self-consistent phonons (a learned potential corrected by r²SCAN, on DFT's structure as the potential relaxed it when warm) gives CaCd2Sb2 [P-3m1, No. 164] (temperature: 600) a static frequency of the softest supercell mode at 600 K from SCPH with an r2SCAN-corrected MLIP of 17 1/cm, a static-limit frequency of the lowest-lying mode that doubles the unit cell, from SCPH at 600 K with a machine-learned potential corrected to the r2SCAN level of 27 1/cm, a static-limit frequency of the softest q = 0 optical phonon at 600 K from SCPH with a machine-learned force field corrected to r²SCAN of 45 1/cm, a SCPH anharmonicity parameter σ at T = 600 K with an interatomic potential corrected to the r2SCAN level of 0.40, a vibrational contribution to the free energy at 600 K by SCPH with an interatomic potential corrected to the r2SCAN level of -231.4 meV atom⁻¹ and a vibrational entropy at 600 K by SCPH in a potential corrected to r2SCAN of 311.5 J/(mol K).